Simulation summary

## TbCsSiS4 (P212121)
r2SCAN+rVV10 results
⟨V_Bader⟩(Cs): 38.0 Å3
⟨V_Bader⟩(Tb): 16.2 Å3
⟨V_Bader⟩(Si): 5.3 Å3
⟨V_Bader⟩(S): 31.3 Å3

## Pt3Cu2 (R-3m)
r2SCAN results
⟨V_Bader⟩(Pt): 16.1 Å3
⟨V_Bader⟩(Cu): 10.8 Å3

## Cu2ZrIn (Fm-3m)
r2SCAN results
⟨V_Bader⟩(Cu): 15.8 Å3
⟨V_Bader⟩(Zr): 14.5 Å3
⟨V_Bader⟩(In): 19.0 Å3

## Fe2MnCr (F-43m)
r2SCAN results
⟨V_Bader⟩(Cr): 11.7 Å3
⟨V_Bader⟩(Mn): 12.2 Å3
⟨V_Bader⟩(Fe): 12.8 Å3